We ran r2SCAN on Rb₂ZnO₂ (Cmcm) and found that its cell volume (20 atoms) is 427.0 Å³.
When Li₃AlSiO₅ (Cm) is calculated with r2SCAN, the cell volume (20 atoms) is 151.8 Å³ and the volume per atom is 7.590 Å³.
When Rb₅Zr₄F₂₁ (P2₁) is calculated with r2SCAN, the cell volume (Z = 2) is 1000 Å³.
When La₅AuIn₂ (Pbam) is calculated with r2SCAN, the unit cell volume is 513.4 Å³ and the number of atoms in the cell is 16.
When MgCoB₄ (Pbam) is calculated with r2SCAN, the conventional cell volume (24 atoms) is 201.1 Å³.
We ran r2SCAN on tetragonal PbTiO3 (P4mm) and found that its volume of the conventional unit cell is 66.20 Å³ and its number of atoms in the cell is 5.
When BN (P6̄m2) is calculated with rVV10, the cell volume V (4 atoms) is 36.28 Å³ and the volume per atom is 9.069 Å³.
When Sc₃CoRh₂Pt₆ (C2/m) is calculated with PBEsol, the unit cell volume (24 atoms) is 357.9 Å³.
When La₂PtO₅ (P2₁/c) is calculated with r²SCAN+rVV10, the unit cell volume is 424.6 Å³, the number of formula units Z is 4 and the volume per atom is 13.27 Å³.
We ran MACE-MPA-0 (machine-learned potential) on PuGa (Cmmm) and found that its cell volume V is 86.38 Å³ and its number of atoms in the cell is 4.
When RbBO2 (R-3c) is calculated with r2SCAN, the volume of the conventional unit cell (hexagonal axes, Z = 18) is 1162 Å³.
We ran PBE on ZnSc2O4 (Fd-3m) and found that its volume of the conventional unit cell is 681.7 Å³ and its number of atoms in the cell is 56.
When ZnSiN₂ (I4̄2d) is calculated with HSE06, the volume of the unit cell is 164.0 Å³ and the number of formula units Z is 4.
When MnPd₅P (P4/mmm) is calculated with r2SCAN, the unit cell volume (Z = 1) is 104.4 Å³ and the volume per atom is 14.91 Å³.
We ran EAM (force field) on Pd2Au3 (C2/m) and found that its volume of the unit cell is 160.7 Å³ and its number of formula units Z is 2.
When Y3Pt2AuZn3 (P-62m) is calculated with PBEsol, the cell volume V is 173.4 Å³ and the number of formula units Z is 1.
When CeNiIn (P6̄2m) is calculated with PBEsol, the unit cell volume is 180.0 Å³ and the number of formula units Z is 3.
We ran PET-MAD-S 1.6 (machine-learned potential) on MgPdF₄ (Cmmm) and found that its conventional cell volume is 148.4 Å³, its number of atoms in the cell is 12 and its volume per atom is 12.36 Å³.
We ran TPSS on TaGe (Fm3̄m) and found that its unit-cell volume is 143.2 Å³ and its number of formula units Z is 4.
We ran r2SCAN on Mg₅Rh₄Hg₂ (P4/mmm) and found that its unit cell volume is 363.4 Å³, its number of atoms in the cell is 22 and its volume per atom is 16.52 Å³.
When AlS (C2/m) is calculated with r²SCAN+rVV10, the volume of the conventional unit cell is 528.0 Å³, the number of formula units Z is 12 and the volume per atom is 22.00 Å³.
When NaHf₅Ti₂Si₇Te₇ (C2/m) is calculated with r2SCAN, the cell volume is 2120 Å³, the number of formula units Z is 4 and the volume per atom is 24.09 Å³.
We ran PBE on Ta2WCN2 (P3m1) and found that its unit-cell volume (6 atoms) is 65.12 Å³.
When Li₄SbS₂Br₃ (P2₁/m) is calculated with r²SCAN+D4, the volume of the unit cell (Z = 2) is 414.8 Å³.
When Sb₂AsClI₂ (Pmc2₁) is calculated with LDA, the unit-cell volume (Z = 2) is 358.1 Å³.
We ran PET-OMat-S (machine-learned potential) on VCoGe (P4/nmm) and found that its unit cell volume (Z = 2) is 88.16 Å³.
We ran PBEsol on RaPbSe2 (R-3m) and found that its cell volume V (hexagonal axes) is 398.3 Å³ and its number of atoms in the cell is 12.
When BaLa₂Zn₆ (P6/mmm) is calculated with r2SCAN, the unit-cell volume is 217.4 Å³ and the number of atoms in the cell is 9.
When ScSeF (C2/m) is calculated with HSE06+D3(BJ), the unit cell volume is 207.8 Å³ and the number of formula units Z is 4.
We ran r2SCAN on ZnScO (P3) and found that its unit cell volume is 882.6 Å³ and its number of formula units Z is 21.
When MgHgSe₂ (P3m1) is calculated with MS-PBEl, the unit cell volume is 227.4 Å³, the number of formula units Z is 2 and the volume per atom is 28.43 Å³.
When K2Y2S3O (Pm) is calculated with MS2, the cell volume V (8 atoms) is 191.6 Å³.